{"compound": "As2Te2Se", "space_group": "R-3m", "system": "temperature: 900, bands: hse06, carriers: holes, doping: 19", "method": "phonons at Γ and the response to a field (r2SCAN+D4)", "static dielectric constant ε_s (AMSET input)": 223.7, "effective polar phonon frequency in energy units [meV]": 22}
{"compound": "K2SiSe3", "space_group": "C2/m", "method": "r2SCAN+rVV10", "effective mass of electrons [m_e]": 0.80}
{"compound": "Sc2Ni2Zn", "space_group": "C2/c", "method": "DFT (r2SCAN)", "average Sc Bader charge [e]": 1.50, "average Ni Bader charge [e]": -1.19, "average Zn Bader charge [e]": -0.61}
{"compound": "amorphous Zr2Al2O7", "system": "Ta on Zr's site, mean over sites", "method": "hybrid DFT (HSE06)", "remark": "this method missed its lab check; a learned potential made the glass", "vertical charge transition level above the VBM, charge 0 to +1 [eV]": 3.19, "0 → +1 charge transition level below the conduction band bottom, atoms fixed in the relaxed structure of charge state 0 [eV]": 2.08, "vertical charge transition level above the VBM, charge -1 to 0 [eV]": 3.79, "-1 → 0 charge transition level below the conduction band bottom, atoms fixed in the relaxed structure of charge state -1 [eV]": 1.46}